1. Tc4LaCaSi4 [P4/mmm]: PBEsol, harmonic ω_upper/ω_lower for the first phonon band gap (PBEsol, 1 if none) 1.33, E_ZPE from PBEsol phonons 41.7 meV atom⁻¹, vibrational contribution to the entropy at T = 298 K from DFT-PBEsol 283 J/(mol K)
2. AlTlF4 [C2/c]: PBEsol, harmonic ω_upper/ω_lower for the first phonon band gap (PBEsol, 1 if none) 1, E_ZPE from PBEsol phonons 52.4 meV atom⁻¹, vibrational contribution to the entropy at T = 298 K from DFT-PBEsol 170.4 J/(mol K), PBEsol harmonic phonon heat capacity C_V at 298 K 123.6 J/(mol K)
3. BeAu2 [I4/mmm], element: Au: PBEsol, harmonic ω_upper/ω_lower for the first phonon band gap (PBEsol, 1 if none) 2.26, E_ZPE from PBEsol phonons 31.5 meV atom⁻¹, vibrational contribution to the entropy at T = 298 K from DFT-PBEsol 113.7 J/(mol K), normalized first moment of the Au partial phonon DOS (PBEsol) 87 cm^-1, gold mean force constant ⟨F⟩ calculated with PBEsol 105 N/m, one-dimensional root mean square displacement of gold atoms at 0 K (PBEsol) 0.0341 Å
4. half-Heusler IrZrSb, element: Sb: PBEsol, harmonic ω_upper/ω_lower for the first phonon band gap (PBEsol, 1 if none) 1.07, E_ZPE from PBEsol phonons 29.7 meV atom⁻¹, vibrational contribution to the entropy at T = 298 K from DFT-PBEsol 101.1 J/(mol K), normalized first moment of the Sb partial phonon DOS (PBEsol) 156 cm^-1, antimony mean force constant ⟨F⟩ calculated with PBEsol 188 N/m, one-dimensional root mean square displacement of antimony atoms at 0 K (PBEsol) 0.0315 Å
5. Ni16Ti7Si6 [Fm-3m], element: Ni: PBEsol, harmonic ω_upper/ω_lower for the first phonon band gap (PBEsol, 1 if none) 1.05, E_ZPE from PBEsol phonons 44.1 meV atom⁻¹, vibrational contribution to the entropy at T = 298 K from DFT-PBEsol 725 J/(mol K), PBEsol harmonic phonon heat capacity C_V at 298 K 641 J/(mol K), normalized first moment of the Ni partial phonon DOS (PBEsol) 210 cm^-1, one-dimensional root mean square displacement of nickel atoms at 298 K (PBEsol) 0.067 Å
6. CuLa2KSeS3 [Cmcm], element: K: PBEsol, harmonic ω_upper/ω_lower for the first phonon band gap (PBEsol, 1 if none) 1, E_ZPE from PBEsol phonons 28.1 meV atom⁻¹, vibrational contribution to the entropy at T = 298 K from DFT-PBEsol 297.6 J/(mol K), normalized first moment of the K partial phonon DOS (PBEsol) 87 cm^-1, potassium mean force constant ⟨F⟩ calculated with PBEsol 19 N/m, one-dimensional root mean square displacement of potassium atoms at 0 K (PBEsol) 0.0723 Å
7. UBN [Cmcm]: PBEsol, harmonic ω_upper/ω_lower for the first phonon band gap (PBEsol, 1 if none) 2.3, E_ZPE from PBEsol phonons 80.6 meV atom⁻¹, vibrational contribution to the entropy at T = 298 K from DFT-PBEsol 52.2 J/(mol K)
8. CsK2Zn3As3 [P63/mcm], element: K: harmonic phonons (PBEsol, with r2SCAN's Born charges) ω_upper/ω_lower for the first phonon band gap (PBEsol, 1 if none) 1.05, E_ZPE from PBEsol phonons 22.8 meV atom⁻¹, vibrational contribution to the entropy at T = 298 K from DFT-PBEsol 378.0 J/(mol K), PBEsol harmonic phonon heat capacity C_V at 298 K 216.0 J/(mol K), normalized first moment of the K partial phonon DOS (PBEsol) 95 cm^-1, potassium mean force constant ⟨F⟩ calculated with PBEsol 21 N/m
9. PdPtBi4 [P4/mmm]: PBEsol, harmonic ω_upper/ω_lower for the first phonon band gap (PBEsol, 1 if none) 1, E_ZPE from PBEsol phonons 16.1 meV atom⁻¹, vibrational contribution to the entropy at T = 298 K from DFT-PBEsol 291.6 J/(mol K)